DFT results

Calculations on Co3FeN [Pm-3m] (+2.4% strain along [110], no Poisson relaxation) with SCAN yield a DOS near EF (about ±0.2 eV) of 0.595 states/eV per atom, a spin polarization near EF of -75.75 % and a largest atomic spin magnetic moment of 3.236 μ_B.